Task: estimate the r²SCAN+rVV10 result for Br₄IIn in No. 15.
Answer: electron mass within layers 1.9 m_e, electron density of states mass 3.5 m_e, effective density of conduction states at 300 K 1.7e+20 per cm³, distance to the next conduction band 0.08 eV, hole mass 3.2 m_e and hole mass within layers 2.3 m_e

Task: estimate the r²SCAN+rVV10 result for AuBO₃ in No. 14.
Answer: electron mass within layers 0.74 m_e, electron density of states mass 2.8 m_e, effective density of conduction states at 300 K 1.2e+20 per cm³, distance to the next conduction band 0.00 eV, hole mass 3.6 m_e and hole mass within layers 2.9 m_e

Q: What does r²SCAN+rVV10 give for SrCaBr4 in P2/m?
A: The electron mass within layers is 0.61 m_e, the electron density of states mass is 0.90 m_e, the effective density of conduction states at 300 K is 2.1e+19 per cm³, the distance to the next conduction band is 0.16 eV, the hole mass is 1.2 m_e and the hole mass within layers is 2.0 m_e.

Q: What does r²SCAN+rVV10 give for AsBr₄Na in No. 15?
A: The electron mass within layers is 1.1 m_e, the electron density of states mass is 2.7 m_e, the effective density of conduction states at 300 K is 1.1e+20 per cm³, the distance to the next conduction band is 0.28 eV, the hole mass is 1.8 m_e and the hole mass within layers is 2.6 m_e.

Task: estimate the r²SCAN+rVV10 result for C₄H₆ClN₃Zn in No. 14.
Answer: electron mass within layers 3.7 m_e, electron density of states mass 4.0 m_e, effective density of conduction states at 300 K 2e+20 per cm³, distance to the next conduction band 0.00 eV, hole mass 13 m_e and hole mass within layers 9.2 m_e

Q: What does r²SCAN+rVV10 give for CdC₄N₂H₄Cl₂ in No. 12?
A: The electron mass within layers is 2.7 m_e, the electron density of states mass is 2.0 m_e, the effective density of conduction states at 300 K is 6.8e+19 per cm³, the distance to the next conduction band is 1.10 eV, the hole mass is 1.8 m_e and the hole mass within layers is 1.3 m_e.

Task: estimate the r²SCAN+rVV10 result for AgCl₆U in No. 12.
Answer: electron mass within layers 43 m_e, electron density of states mass 24 m_e, effective density of conduction states at 300 K 2.9e+21 per cm³, distance to the next conduction band of its spin 0.00 eV, hole mass 1.5 m_e and hole mass within layers 1.2 m_e

Task: estimate the r²SCAN+rVV10 result for AgPuBr6 in C2/m.
Answer: electron mass within layers 6.1 m_e, electron density of states mass 8.7 m_e, effective density of conduction states at 300 K 6.4e+20 per cm³, distance to the next conduction band of its spin 0.00 eV, hole mass 2.1 m_e and hole mass within layers 1.4 m_e

Task: estimate the r²SCAN+rVV10 result for IO₄PbW in No. 12.
Answer: electron mass within layers 7.5 m_e, electron density of states mass 4.0 m_e, effective density of conduction states at 300 K 2e+20 per cm³, distance to the next conduction band 2.75 eV, hole mass 2.3 m_e and hole mass within layers 2.1 m_e

Q: What does r²SCAN+rVV10 give for C8H10Cd2N4O10S in P-1?
A: The electron mass within layers is 5.7 m_e, the electron density of states mass is 6.7 m_e, the effective density of conduction states at 300 K is 4.4e+20 per cm³, the distance to the next conduction band is 0.00 eV, the hole mass is 19 m_e and the hole mass within layers is 13 m_e.

Task: estimate the r²SCAN+U+rVV10 result for Cl₄CrMg in No. 15.
Answer: electron mass within layers 5.9 m_e, electron density of states mass 9.7 m_e, effective density of conduction states at 300 K 7.6e+20 per cm³, distance to the next conduction band of its spin 0.00 eV, hole mass 8.4 m_e and hole mass within layers 5.7 m_e

Task: estimate the r²SCAN+rVV10 result for InPS₄ in No. 14.
Answer: electron mass within layers 0.69 m_e, electron density of states mass 0.75 m_e, effective density of conduction states at 300 K 1.6e+19 per cm³, distance to the next conduction band 0.56 eV, hole mass 2.1 m_e and hole mass within layers 1.5 m_e